r2SCAN predicts that BaNi2Zn (space group Pmma) has a Bader volume averaged over Ba sites of 27.7 Å³, a Bader volume averaged over Ni sites of 14.5 Å³ and a Bader volume averaged over Zn sites of 24.3 Å³.

r²SCAN+U gives Zr15VO32 (space group P1) an energy above the ground-state hull of 17 meV/atom and a crystal density of 5.69 g/cm³.

r²SCAN+rVV10 predicts that AgInTeSe (space group Cc) has a crystal density of 5.86 g/cm³, an E_hull (compound itself excluded from the hull) of 7 meV/atom and a cohesive energy of 3.16 eV per atom.

r²SCAN+rVV10 predicts that GaAs(110) [F-43m] deposited on AlInP2(100) [P-4m2] [zincblende (110)], fit 3 has an ideal work of separation of 1.11 J/m², a d_min across the interface of 2.34 Å and an interface dipole of -0.08 eV.

r2SCAN gives Sc6PtAs2 (space group P-62m) a wavelength of the reflectance dip of 450 nm and a reflectivity at the dip wavelength of 34 %.

r2SCAN predicts that K5Hf2F13 (space group C2/m) (at a temperature of 300 K) has a phonon frequency below which 50% of the heat is carried of 36 cm-1 and a phonon frequency below which 90% of the heat is carried of 164 cm-1.

r²SCAN+U gives NaCrZr2F11 (space group C2/m) an energy above the ground-state hull of 14 meV/atom and a crystal density of 3.55 g/cm³.

r2SCAN predicts that a (0 1 0) slab of V2Rh2Ge9 (space group Imm2) (remark: may be polar) has a surface energy σ of 0.96 J/m².

r2SCAN gives Ra9Pd6O2 (space group R-3) a B0 of 28 GPa.

r²SCAN+D3(BJ) gives Ta2GaSe2 (space group R-3m) (+1.5% (0001) biaxial strain) a strain along the (0001) plane normal of -1.377 %.

r²SCAN with the coupling to phonons gives Sc3Zn3N (space group Fd-3m) a r2SCAN electronic specific heat coefficient γ, including any spin-orbit correction of 8.49 mJ/(mol K²).

PBEsol gives Fr2AsOF5 (space group I4mm) (-2.4% axial strain along [110] at fixed cross-section) a calculated minimum direct band gap of 3.162 eV.

r2SCAN predicts that silicon(IV) oxide (space group P6322) (under +2.25% shear between [11-20] and [1-100]) (remark: doubtful: the cells may differ in a second way, such as a distortion that only some of them made, so their differences needn't come from the stated change) has an ε∞ (isotropic average) of 2.090. Experiment gives unstrained SiO2 (phase not stated) an electronic permittivity of 2.3 (square of refractive index).

r2SCAN predicts that Pt2RhSb (space group P4/mmm) has an interband part of Im ε(ω) at a photon energy of 3 eV of 22 and an interband part of Im ε(ω) at a photon energy of 5 eV of 9.8.

r2SCAN gives GaZrSbO6 (space group P42nm) a Ga phonon band center of 216 cm-1, a Zr phonon band center of 219 cm-1, a Sb phonon band center of 240 cm-1 and an O phonon band center of 461 cm-1.

HSE06 predicts that Si on Hf's site in amorphous La2Hf2O7 (mean over sites) (remark: this method failed its lab check; a learned potential made the glass; only 1 of 6 sites gave a value) has an effective electron–electron correlation energy U (charge state -1) of -1.22 eV.

r²SCAN with spin–orbit coupling gives negative charge carriers (e⁻) in ordered InAs0.75P0.25 (space group P-43m) (remark: The undoped crystal's own electrons and holes change the coefficient by 10 μV/K or more up to 10¹⁸ per cm³ at 900 K, and the second set's often at heavier doping and lower temperature too. Those values hang on the gap, and on giving electrons and holes the same relaxation time. r2SCAN usually makes a gap too narrow. HSE06 gives these bands a gap of 0.57 eV) a Seebeck coefficient at room temperature and a carrier concentration of 1e+18 cm⁻³ of -94 μV/K and a Seebeck coefficient at room temperature and a carrier concentration of 1e+19 cm⁻³ of -35 μV/K.

SCAN+rVV10 predicts that P at the N position in W3Ni2N (space group P4132) (1/4 substitution) (remark: doubtful: it includes the strain energy of another functional's geometry) has a ΔE_sub of 3.70 eV.

r2SCAN gives Nb4InGaB2 (space group P-6m2) an interband part of Im ε(ω) at a photon energy of 0.5 eV of 40, an interband part of Im ε(ω) at a photon energy of 0.75 eV of 34, an interband part of Im ε(ω) at a photon energy of 1 eV of 33, an interband part of Im ε(ω) at a photon energy of 1.25 eV of 26, an interband part of Im ε(ω) at a photon energy of 1.5 eV of 22 and an interband part of Im ε(ω) at a photon energy of 2 eV of 16.

r²SCAN+rVV10 gives RbPuTeBr2 (space group Cmcm) a conduction-band density-of-states effective mass of 1.3 m_e, an effective density of states in the conduction band at room temperature of 3.7e+19 cm^-3, an energy offset of the next same-spin conduction band of 0.13 eV, a spin splitting between the conduction band edges of 0.87 eV, a mh of 0.89 m_e and a hole density-of-states effective mass of 1.3 m_e.

r²SCAN+rVV10 predicts that InGaN2(100) [Pmc21] [wurtzite (11-20)] deposited on Sr3P4(110) [Fdd2] has a work of separation W_sep of 1.40 J/m², a minimum atom–atom distance between film and substrate of 1.76 Å and an interface dipole of 1.02 eV.

r²SCAN with HSE06 band edges gives a H interstitial in Dy3AgGeS7 (space group P63) (remark: 4f levels left out) a transition level (1+/1-) above Ev of 1.57 eV and a transition level (1+/1-) below Ec of 1.36 eV.

r²SCAN+rVV10 gives Sr2HgBi2 (space group Cmc21) an interband part of Im ε(ω) at a photon energy of 0.5 eV of 4.4, an interband part of Im ε(ω) at a photon energy of 0.75 eV of 4.7, an interband part of Im ε(ω) at a photon energy of 1 eV of 5.1, an interband part of Im ε(ω) at a photon energy of 1.25 eV of 5.9, an interband part of Im ε(ω) at a photon energy of 1.5 eV of 7.8 and an interband part of Im ε(ω) at a photon energy of 2 eV of 17.

r2SCAN predicts that HfZrSbP (space group P-3m1) has a N(EF) with SOC of 0.22 per eV per atom.